With DFT (PBEsol), we obtain for a (100) slab of tetragonal ordered InP0.8As0.2 (#82) (4.7 Å film) a surface energy σ of 0.93 J/m^2.
Calculations on Ca2LaPd (Pnma) with r2SCAN meta-GGA yield a N(EF) of 0.96 per eV per atom.
Calculations on electrons in cubic ordered In0.125Ga0.875Sb (#216) with r2SCAN + SOC (remark: The undoped crystal's own electrons and holes change the coefficient by 10 μV/K or more up to 10¹⁸ per cm³ at 600 K and up to 10¹⁹ at 900 K, and the second set's often at heavier doping and lower temperature too. Those values hang on the gap, and on giving electrons and holes the same relaxation time. r2SCAN usually makes a gap too narrow. HSE06 gives these bands a gap of 0.42 eV) yield a max. power factor/τ (T = 300 K) of 10 ×10¹⁰ W/(m K² s), a max. power factor/τ (T = 600 K) of 31 ×10¹⁰ W/(m K² s) and a max. power factor/τ (T = 900 K) of 54 ×10¹⁰ W/(m K² s).
Calculations on orthorhombic Sr3Mg2In3 (#63) with r2SCAN meta-GGA yield a 4d-projected local density of states at the Fermi level per eV per strontium atom of 0.61, a 5s-projected local density of states at the Fermi level per eV per indium atom of 0.029 and a 5p-projected local density of states at the Fermi level per eV per indium atom of 1.04.
With r2SCAN meta-GGA, we obtain for tetragonal CaCuZn2Se4 (#121) (+1.2% uniaxial strain along [110]) a strain energy of 0.303 meV/atom and an applied uniaxial stress (σ > 0 for tension) of 0.269 GPa.
Calculations on orthorhombic Hf2Rh5Au (#55) with r2SCAN meta-GGA yield a N(EF) of 0.69 per eV per atom.
Calculations on Hf3Mn2Zn (P4/mmm) with r2SCAN meta-GGA yield a mean net atomic charge of Hf from Bader analysis of 1.01 e, a mean net atomic charge of Mn from Bader analysis of -0.96 e and a mean net atomic charge of Zn from Bader analysis of -1.12 e.
With r2SCAN meta-GGA, we obtain for cubic InGe (#227) (remark: doubtful) an average Fermi velocity of 10.78 10⁵ m/s.
With r2SCAN meta-GGA, we obtain for a (110) slab of tetragonal Hf5Se4 (#87) (7.3 Å film) an average distance from each atom to its closest neighbor of 2.725 angstrom, an extent of the slab's atomic coordinates along the surface normal of 4.827 angstrom and a shortest interatomic distance d_min of 2.700 angstrom.
With BEEF-vdW, we obtain for orthorhombic HfNb2Mo (#65) a calculated electronic band gap of 0.00 eV.
With r2SCAN+rVV10, we obtain for TiMo2Se4S2 (P3m1) a N(EF) of 0.19 per eV per atom.
Calculations on interstitial S in AgCu2AsS4 (I-42m) (in the growth that favours it most) with r2SCAN with HSE06 band edges yield a defect formation energy at the valence band maximum (q = +1) of 1.20 eV, a defect formation energy at the valence band maximum (q = 0) of 1.76 eV and a defect formation energy at the valence band maximum (q = -1) of 3.46 eV.
With r2SCAN meta-GGA, we obtain for monoclinic Ca2MgGa3 (#8) a worst-axis resistivity scaling figure of merit ρ0 × λ of 45.0 ×10⁻¹⁶ Ω m².
With r2SCAN meta-GGA, we obtain for LuAl3(BO3)4 (R32) a principal EFG component Vzz at the Lu site of -10.7 ×10²¹ V/m², a Lu-site field-gradient asymmetry parameter of 0.00, an absolute value of the nuclear quadrupole coupling constant of lutetium of 904 MHz, a frequency of the uppermost Lu NQR line of 194 MHz, a principal EFG component Vzz at the Al site of -0.36 ×10²¹ V/m² and an Al-site field-gradient asymmetry parameter of 0.11.
Calculations on monoclinic Li4GaRhO6 (#5) with HSE06 hybrid DFT yield a calculated electronic band gap of 0.88 eV.
With r2SCAN meta-GGA, we obtain for hexagonal Mg3Pd2AuIn3 (#189) a n(Pd 4d) per atom summed over filled states of 9.5, a palladium 4d band centre (filled states only, Fermi level at zero) of -3.26 eV, a n(Au 5d) per atom summed over filled states of 9.7, a gold 5d band centre (filled states only, Fermi level at zero) of -5.45 eV, a n(In 5s) per atom summed over filled states of 1.3 and an indium 5s band centre (filled states only, Fermi level at zero) of -5.92 eV.
Calculations on electrons in triclinic LiMoS2 (#2) with r2SCAN + SOC (remark: The undoped crystal's own electrons and holes change the coefficient by 10 μV/K or more up to 10¹⁸ per cm³ at 900 K, and the second set's often at heavier doping and lower temperature too. Those values hang on the gap, and on giving electrons and holes the same relaxation time. r2SCAN usually makes a gap too narrow. HSE06 gives these bands a gap of 1.59 eV) yield a S (900 K, doping 1e+18 cm⁻³) of -529 uV/K, a S (900 K, doping 1e+19 cm⁻³) of -563 uV/K, a S (900 K, doping 1e+20 cm⁻³) of -371 uV/K and a S (900 K, doping 1e+21 cm⁻³) of -176 uV/K.
Calculations on orthorhombic WMoRuNi (#25) with AM05 yield a density of states within about 0.2 eV of the Fermi energy of 0.941 states/eV per atom and an average Fermi velocity of 3.480 10⁵ m/s.
Calculations on orthorhombic Ba6Ag2Al (#69) with r2SCAN+rVV10 yield a worst-axis resistivity scaling figure of merit ρ0 × λ of 30.1 ×10⁻¹⁶ Ω m² and a transport spin polarization Pt of 1 %.
With r2SCAN+rVV10, we obtain for orthorhombic Fe2Se (#63) a 3d-projected local density of states at the Fermi level per eV per iron atom of 0.49 and a 4p-projected local density of states at the Fermi level per eV per selenium atom of 0.32.
Calculations on a (101) slab of orthorhombic La3GaOS5 (#62) (outermost layer LaGaS2, subsurface S) with r2SCAN meta-GGA yield an out-of-plane displacement of outer gallium atoms (positive away from the slab centre) of -0.27 angstrom and an out-of-plane displacement of outer lanthanum atoms (positive away from the slab centre) of -0.49 angstrom.
Calculations on BaRhO6I (P312) (at 10 GPa) with DD-r2SCANH yield a calculated electronic band gap of 4.67 eV.
Calculations on Sr(N3)2 (Fddd) with r2SCAN meta-GGA yield a conduction-band Fröhlich electron–phonon coupling constant of 3.75, an Eb (electron polaron) of 142 meV, an electron polaron effective mass of 2.1 m_0 and an effective longitudinal optical phonon frequency of 37 meV.
Calculations on orthorhombic MgPt5 (#65) with r2SCAN meta-GGA yield a bare conduction-electron plasma energy Ep of 4.79 eV, a Q_LSP (−ε′/ε″) at 633 nm of 0.56, a solar absorptance αs (opaque) of 29 %, a visible light transmittance of a 10 nm film of 16 % and an average interband contribution to Im(ε) in the 800–2500 nm range of 66.